DFT results

Within PBEsol, CaNi3Ag2 (space group Cmmm) is found to have a cell volume of 187.7 Å³, a number of formula units Z of 2 and a volume per atom of 15.64 Å³.
VSnSSe3 (space group Cm) was studied in r2SCAN+D3(BJ), where its unit-cell volume equals 274.2 Å³, its number of atoms in the cell equals 12 and its volume per atom equals 22.85 Å³.
Within PBE+U, In6MnSi2O9 (space group Fm-3m) is found to have a cell volume of 1058 Å³ and a number of atoms in the cell of 72.
Hf2Zr2P3O (space group Cmmm) was studied in MACE-MPA-0 (machine-learned potential), where its unit-cell volume (Z = 2) equals 266.3 Å³.
Within r2SCAN, Sc2SiSb (space group Cmcm) is found to have a unit-cell volume (Z = 4) of 347.2 Å³.
Within MS0, HfCuSi2 (space group P4/nmm) is found to have a conventional cell volume of 118.9 Å³, a number of atoms in the cell of 8 and a volume per atom of 14.86 Å³.
Within PBE, NaCuAs (space group P63/mmc) is found to have a cell volume of 126.0 Å³, a number of atoms in the cell of 6 and a volume per atom of 21.00 Å³.
CrNi3 (space group Pmmn) was studied in PBEsol, where its conventional cell volume equals 83.58 Å³, its number of atoms in the cell equals 8 and its volume per atom equals 10.45 Å³.
Within r2SCAN+rVV10, Pr3GaTe2 (space group Fddd) is found to have a conventional cell volume of 3031 Å³ and a number of atoms in the cell of 96.
Within r2SCAN+rVV10, Ag2CdSnTe3S (space group P1) is found to have a volume of the unit cell (Z = 1) of 246.0 Å³.
GaSn (space group C2/m) was studied in TM, where its cell volume V equals 88.35 Å³ and its number of formula units Z equals 2.
Within r2SCAN, NaP (space group P212121) is found to have a cell volume (Z = 8) of 340.3 Å³.
Within r2SCAN, AlGaSeSTe (space group Cc) is found to have a unit cell volume (Z = 4) of 547.7 Å³.
Within HSE06, Cu3Sn (space group Pm-3m) is found to have a conventional cell volume of 57.99 Å³ and a number of atoms in the cell of 4.
Within r2SCAN, Er2V2O7 (space group Fd-3m) is found to have a unit cell volume of 978.6 Å³, a number of atoms in the cell of 88 and a volume per atom of 11.12 Å³.
Within PBEsol, Nd2NiO4 (space group Fmmm) is found to have a unit cell volume (Z = 4) of 342.3 Å³.
Within PBEsol, Be2Cd2SeS3 (space group Pm) is found to have a volume of the unit cell of 155.9 Å³ and a number of formula units Z of 1.
Ba8Sb3As (space group Amm2) was studied in r2SCAN, where its unit cell volume equals 1018 Å³, its number of formula units Z equals 2 and its volume per atom equals 42.40 Å³.
CrMoN2 (space group R-3m) was studied in PBEsol (remark: not the ground state), where its unit cell volume (hexagonal axes) equals 111.0 Å³ and its number of formula units Z equals 3.
Within PBE, Ga2TeS (space group P4/mmm) is found to have a unit cell volume of 89.86 Å³ and a number of formula units Z of 1.
Na4PbSi2Te6 (space group C2) was studied in r2SCAN+rVV10, where its cell volume V (Z = 2) equals 794.3 Å³ and its volume per atom equals 30.55 Å³.
ordered K0.5Li0.5Te (space group P63/mmc) was studied in PBEsol, where its cell volume (8 atoms) equals 272.0 Å³.
MgCd2Zn3Se6 (space group P31m) was studied in PBE+D3(BJ)+U, where its unit-cell volume equals 298.6 Å³, its number of atoms in the cell equals 12 and its volume per atom equals 24.89 Å³.
TiV2WO10 (space group Pmn21) was studied in r2SCAN, where its unit cell volume equals 434.9 Å³ and its number of atoms in the cell equals 28.